Crystal  Symmetry  Case  Method  Remark  Result
monoclinic C3H4CuN3S  No. 14  -  r2SCAN+rVV10  without LO-TO splitting  highest zone-center phonon frequency 3259 cm-1
monoclinic K2VCl4F2  No. 12  -  r2SCAN+U+rVV10  -  distance to the next valence band of its spin 0.05 eV
C20H10Cl2N2O2  P-1  -  r2SCAN with spin–orbit coupling  -  valence spin splitting 0.00 meV; valence spin splitting coefficient α 0.00 eV Å; conduction spin splitting 0.00 meV; conduction spin splitting coefficient α 0.00 eV Å
cubic SrAg5  No. 216  neutral silver vacancy (V_Ag) (6-fold site), 24-atom simulation cell, Ag-rich chemical potentials  N12  doubtful: it includes the strain energy of another functional's geometry  formation energy 0.72 eV
rhombohedral Ni2FeSbO6  No. 146  -  r2SCAN+U  -  energy above hull 21 meV/atom; density 6.20 g/cm³; formation energy with spin-orbit coupling -1.509 eV/atom
Ta3WMn2  P4/mmm  -  DFT-r2SCAN  -  electrons per atom (filled shells, Ta 5d) 4.0; band centre from the Fermi level (filled shells, Ta 5d) -2.62 eV; electrons per atom (filled shells, W 5d) 5.0; band centre from the Fermi level (filled shells, W 5d) -2.39 eV; electrons per atom (filled shells, Mn 3d) 5.9; band centre from the Fermi level (filled shells, Mn 3d) -1.80 eV
K2Na2CeO4  C2/m  at 300 K  DFT-r2SCAN  -  frequency below which heat is carried (50%) 50 cm-1; frequency below which heat is carried (90%) 170 cm-1
tetragonal Sc5Ge3  No. 140  -  DFT-r2SCAN  -  calculated band gap 0.00 eV
trigonal CsHgBr3  No. 152  conduction-band electrons  HSE06 with spin–orbit coupling  -  Seebeck coefficient at 300 K (doping 1e+18 per cm³) -392 μV/K; Seebeck coefficient at 300 K (doping 1e+19 per cm³) -202 μV/K; Seebeck coefficient at 300 K (doping 1e+20 per cm³) -62 μV/K
hexagonal BaZn(BO3)F  No. 174  fluorine vacancy (V_F), at the chemical potential limit most favorable to the defect  r2SCAN with HSE06 band edges  -  formation energy with Fermi level in mid gap -0.19 eV
tetragonal Y2ScAuO  No. 123  -  DFT-r2SCAN  -  unscreened plasma energy of free electrons 2.89 eV; least unscreened plasma energy over polarisations 2.75 eV; lowest plasmon 3.58 eV; width of clear window above plasmon 0.00 eV; sunlight absorbed by an opaque piece 49 %; daylight through a 10 nm film 27 %
P6_3/mcm Y5Si3(10-10)/P4/nmm LaCuOSe(100) interface  -  -  r2SCAN+rVV10  this method failed a lab check: work of separation  work of separation 1.91 J/m²
tetragonal LaNiGaN  No. 129  -  DFT-r2SCAN  -  volume 16.1 Å³/atom
monoclinic ZrTa2C  No. 12  -  DFT-HSE06  -  volume 16.2 Å³/atom
C4H8MnN2O6  C2/c  -  r2SCAN+U+rVV10  -  bulk modulus 23 GPa
tetragonal BaTiN2  No. 129  -  DFT-r2SCAN  -  shear modulus 49 GPa; Young's modulus 129 GPa